DFT results

| Crystal | Symmetry | Case | Theory | Remark | Result | measured |
|---|---|---|---|---|---|---|
| PaU4O10 | I4/m | - | r2SCAN+U | - | ħω_p 0.58 eV; square root of the mean-square Fermi velocity 0.84 ×10⁵ m/s; ρ0 × λ 137 ×10⁻¹⁶ Ω m²; minimum plasma energy ħω_p 0.52 eV; maximum plasma frequency 0.70 eV; ρλ product along the best axis 87.1 ×10⁻¹⁶ Ω m² | - |
| Al7P4As3 | Cm | neutral aluminum vacancy (site 1 of 7), 42-atom supercell, referenced to the pure elements | GGA-PBEsol | doubtful | defect formation energy 4.66 eV | - |
| Y2ZnO4 | Fd-3m | - | HSE | - | computed band gap 4.25 eV | - |
| F-43m AlSb(110) on I41/amd ZrSiO4(100) | - | - | r2SCAN+rVV10 with HSE06 band edges | - | band offset VBM(AlSb) − VBM(ZrSiO4) 4.63 eV; band offset CBM(AlSb) − CBM(ZrSiO4) -0.301 eV | - |
| ordered Mg0.625Cd0.375S | P-4 | neutral cadmium antisite on the magnesium site (site 4 of 4), supercell size: 32 atoms | HSE | - | computed width of the largest electronic gap close to EF 3.379 eV; computed E_gap (HOMO-LUMO) 3.379 eV | - |
| VCrAl | C2/m | - | r²SCAN | - | cohesive energy Ec 4.11 eV atom⁻¹; crystal density 5.09 g cm⁻³ | - |
| CePrGeBr2 | P3m1 | - | r2SCAN+rVV10 | - | average volume per atom 32.1 Å3/atom | - |
| ErPt6Ga | P4/mmm | - | r²SCAN | - | rigidity modulus 70 GPa; Young's modulus E 190 GPa | - |
| Ba3YPt2O9 | P-3m1 | - | r²SCAN | - | density of electronic states at εF 0.56 per eV per atom | - |
| Y2Pt3In5 | Cmc2_1 | - | r²SCAN | - | ħω_p 3.31 eV; square root of the mean-square Fermi velocity 4.27 ×10⁵ m/s; ρ0 × λ 21.1 ×10⁻¹⁶ Ω m²; minimum plasma energy ħω_p 1.64 eV; maximum plasma frequency 4.87 eV; ρλ product along the best axis 10.6 ×10⁻¹⁶ Ω m² | - |
| a-Al2MgO4 | - | substitutional antimony on the aluminum site | HSE | this method failed its lab check; a learned potential made the glass; often metastable | standard deviation over sites of the 0/-1 transition level above the valence band edge 0.43 eV | - |
| Li4CuZnSi2 | P-4m2 | - | r²SCAN | - | smallest principal plasma frequency ħω_p 5.36 eV; median-to-maximum ratio of the plasma frequencies along the three principal axes 1; solar absorptance of a flat surface 43 %; luminous transmittance in daylight (10 nm film) 74 %; LSPR quality factor −ε′/ε″ (λ = 633 nm) 0.00; reflectance (633 nm) 11 % | - |
| ScHfGa2 | Amm2 | - | r²SCAN | - | bare Drude plasma energy 3.84 eV; lowest bare plasma energy over all polarisations 2.66 eV; energy of the lowest-lying plasmon 14.42 eV; total solar absorptance of an opaque surface 48 %; daylight transmission at 10 nm thickness 34 %; hyperbolic spectral bandwidth Δ(ħω) 0.00 eV | - |
| olivine-type Mg2SiS4 | Pnma | substitutional samarium on the magnesium site, Wyckoff position 4c at (0.23, 0.25, 0.49) | r2SCAN with HSE06 band edges | - | E_ZPL (hole capture, initial charge 0) 3.11 eV; relaxation energy for hole capture in charge state 0 0.23 eV; vertical emission energy for radiative hole capture by the 0 state 2.87 eV; 300 K emission peak width (FWHM) for capture of a VBM hole by the 0 charge state 0.26 eV | - |
| Rb2LiCeI6 | Fm-3m | - | r2SCAN+U | - | occupation n_4p per Rb atom 6.0; DOS-weighted average of E − E_VBM over occupied Rb 4p states -10.96 eV; occupation n_5d per Ce atom 1.8; occupation n_4f per Ce atom 1.2; DOS-weighted average of E − E_VBM over occupied Ce 4f states -0.11 eV; occupation n_5p per I atom 5.5 | - |
| ScF3 | P-62c | - | r²SCAN | - | crystal density 2.40 g cm⁻³; E_hull (compound itself excluded from the hull) 133 meV per atom; cohesive energy Ec 5.79 eV atom⁻¹ | ScF3 (Pm-3m): cohesive energy 5.86 eV per atom (heats of formation); ScF3 (rhombohedral): density 2.5 g/cm³ |